Calculations on Cl on O's site next to Sc on Zr's site in monoclinic ZrO2 (P21/c) with HSE06 (remark: the host may rearrange around Cl_O–Sc_Zr(+4)) yield a total magnetic moment in charge state +4 of 0 μ_B.

Calculations on substitutional boron on the silicon site adjacent to silicon on the hafnium site (B_Si–Si_Hf) in hafnon (HfSiO4) with HSE06 yield a total magnetic moment in charge state 0 of 1 μ_B, a total magnetic moment in charge state -1 of 0 μ_B, a total magnetic moment in charge state -2 of 1 μ_B and a total magnetic moment in charge state -3 of 0 μ_B.

Calculations on substitutional chlorine on the oxygen site adjacent to substitutional fluorine on the oxygen site (Cl_O–F_O) in α-Al2O3 with HSE06 (remark: a lower state of Cl_O–F_O(+3) may be missing) yield a total magnetic moment in charge state +3 of 1 μ_B.

With HSE06, we obtain for hydrogen at an interstitial site adjacent to hydrogen at an interstitial site (H_i–H_i) in Ge a total magnetic moment in charge state 0 of 0 μ_B.

Calculations on a vacancy on the aluminum sublattice (V_Al) in AlAs with HSE06 (remark: v_Al(+1) can rearrange into a lower defect; v_Al can rearrange into a lower defect; another spin is within 0.1 eV) yield a total magnetic moment in charge state +1 of 0 μ_B.

Calculations on substitutional hafnium on the gallium site adjacent to substitutional hafnium on the gallium site (Hf_Ga–Hf_Ga) in β-Ga2O3 (C2/m, No. 12) with HSE06 yield a total magnetic moment in charge state +2 of 0 μ_B.

Calculations on a substitutional boron atom adjacent to hydrogen at an interstitial site (B_Si–H_i) in Si with HSE06 yield a total magnetic moment in charge state 0 of 0 μ_B.

With HSE06, we obtain for substitutional sulfur on the nitrogen site adjacent to substitutional sulfur on the nitrogen site (S_N–S_N) in GaN a total magnetic moment in charge state +2 of 0 μ_B.

With HSE06, we obtain for substitutional calcium on the aluminum site adjacent to a vacancy on the aluminum sublattice (Ca_Al–V_Al) in AlN (remark: Ca_Al–v_Al(+1) can rearrange into a lower defect; the host may rearrange around Ca_Al–v_Al(+1); Ca_Al–v_Al can rearrange into a lower defect) a total magnetic moment in charge state +1 of 1 μ_B.

With HSE06, we obtain for silicon on the carbon site adjacent to hydrogen at an interstitial site (Si_C–H_i) in 4H-SiC a total magnetic moment in charge state +1 of 0 μ_B and a total magnetic moment in charge state -1 of 0 μ_B.

With HSE06, we obtain for substitutional aluminum on the hafnium site adjacent to substitutional gallium on the hafnium site (Al_Hf–Ga_Hf) in HfZrO4 (Pc, No. 7) (alloy with ordered site occupancy) (remark: the host may rearrange around Al_Hf–Ga_Hf(0)) a total magnetic moment in charge state 0 of 0 μ_B.

With HSE06, we obtain for C on Si's site in alpha-quartz SiO2 (P3221) (remark: some electrons of C_Si(-2) may be the host's own; the host may rearrange around C_Si(-2)) a total magnetic moment in charge state -2 of 0 μ_B.

Calculations on substitutional nitrogen on the oxygen site (N_O) in alpha-SnO with HSE06 yield a total magnetic moment in charge state -1 of 0 μ_B.